DFT results

tetragonal ordered Si$_{0.5}$Sn$_{0.5}$ (P4$_{1}$22, tetragonal) ([100]–[001] shear strain: +1.8%) was studied in hybrid DFT (HSE06), where its theoretical E$_{g}$ (direct) equals 0.443 eV, its ΔE vs. the undeformed cell equals 1.430 meV per atom and its σ$_{shear}$ equals 0.951 GPa.